DFT results

| Compound | Symmetry | Theory | Result |
|---|---|---|---|
| Sr5BiNi2O10 | I4/mmm | r2SCAN+U | resistivity–mean free path product along the worst axis 66.8 ×10⁻¹⁶ Ω m²; current spin polarization 98 % |
| Nb2Co3Si Laves phase | - | r²SCAN | resistivity–mean free path product along the worst axis 17.8 ×10⁻¹⁶ Ω m² |
| TmNiGa2 | Cmcm | r²SCAN | resistivity–mean free path product along the worst axis 22.0 ×10⁻¹⁶ Ω m² |
| RbAu5 | P6/mmm | r²SCAN | resistivity–mean free path product along the worst axis 22.8 ×10⁻¹⁶ Ω m² |
| RhSn4 | P3121 | r²SCAN | resistivity–mean free path product along the worst axis 48.8 ×10⁻¹⁶ Ω m² |
| CaCo2B2 | Fddd | r²SCAN | resistivity–mean free path product along the worst axis 65.3 ×10⁻¹⁶ Ω m² |
| BaCu4SbP2 | P4/mmm | r²SCAN | resistivity–mean free path product along the worst axis 45.1 ×10⁻¹⁶ Ω m² |
| Y2Rh5GaB2 | P4/mbm | r²SCAN | resistivity–mean free path product along the worst axis 35.8 ×10⁻¹⁶ Ω m² |
| YMo6Te8 | R-3 | r2SCAN+rVV10 | resistivity–mean free path product along the worst axis 68.0 ×10⁻¹⁶ Ω m² |
| CoPtCrO6 | C2/c | r2SCAN+U | resistivity–mean free path product along the worst axis 99.0 ×10⁻¹⁶ Ω m²; current spin polarization -100 % |
| SrCaCu4Al2 | P-6m2 | r²SCAN | resistivity–mean free path product along the worst axis 41.3 ×10⁻¹⁶ Ω m² |
| Pd5In | P-62m | r²SCAN | resistivity–mean free path product along the worst axis 15.8 ×10⁻¹⁶ Ω m² |
| Ag4Au7Ga | P-1 | r²SCAN | resistivity–mean free path product along the worst axis 19.8 ×10⁻¹⁶ Ω m² |
| Sc2Ti4In3C3 | C2/c | r²SCAN | resistivity–mean free path product along the worst axis 94.9 ×10⁻¹⁶ Ω m² |
| Sr3Au3Sn8 | C2/m | r²SCAN | resistivity–mean free path product along the worst axis 57.3 ×10⁻¹⁶ Ω m² |
| In2Te3 | P-3m1 | r2SCAN+rVV10 | resistivity–mean free path product along the worst axis 46.6 ×10⁻¹⁶ Ω m² |
| ScCrRu2C | P4/mmm | r²SCAN | resistivity–mean free path product along the worst axis 40.8 ×10⁻¹⁶ Ω m² |
| ScTiP | P4/nmm | r²SCAN | resistivity–mean free path product along the worst axis 29.1 ×10⁻¹⁶ Ω m²; current spin polarization 22 % |
| La2Pd4CuGe3 | P-4m2 | r²SCAN | resistivity–mean free path product along the worst axis 21.2 ×10⁻¹⁶ Ω m² |
| ThCr2Si2-type SrPd2Sb2 | I4/mmm | r²SCAN | resistivity–mean free path product along the worst axis 18.3 ×10⁻¹⁶ Ω m² |
| La2MnRu2 | Immm | r²SCAN | resistivity–mean free path product along the worst axis 22.8 ×10⁻¹⁶ Ω m² |
| ScIrAl | Pnma | r²SCAN | resistivity–mean free path product along the worst axis 23.8 ×10⁻¹⁶ Ω m² |
| CaLa5Sn3 | P63/mcm | r²SCAN | resistivity–mean free path product along the worst axis 62.7 ×10⁻¹⁶ Ω m²; current spin polarization -10 % |
| RuAgP | P4/nmm | r²SCAN | resistivity–mean free path product along the worst axis 51.3 ×10⁻¹⁶ Ω m² |
| TiPd8 | I4/mmm | r²SCAN | resistivity–mean free path product along the worst axis 9.91 ×10⁻¹⁶ Ω m² |
| Ag6ZnIn | R-3 | r²SCAN | resistivity–mean free path product along the worst axis 11.5 ×10⁻¹⁶ Ω m² |
| LaPtTl | P-62m | r²SCAN | resistivity–mean free path product along the worst axis 25.8 ×10⁻¹⁶ Ω m² |
| La2RhAu3Al4 | P-4m2 | r²SCAN | resistivity–mean free path product along the worst axis 51.1 ×10⁻¹⁶ Ω m² |
| InSn3Te4 | P4/mmm | r2SCAN+rVV10 | resistivity–mean free path product along the worst axis 95.6 ×10⁻¹⁶ Ω m² |
| Sr2Cu4AgGe3 | P-4m2 | r²SCAN | resistivity–mean free path product along the worst axis 51.7 ×10⁻¹⁶ Ω m² |
| Sr2RhSn8 | P4/mmm | r²SCAN | resistivity–mean free path product along the worst axis 46.4 ×10⁻¹⁶ Ω m² |
| TaPdP2 | Pnma | r²SCAN | resistivity–mean free path product along the worst axis 38.0 ×10⁻¹⁶ Ω m² |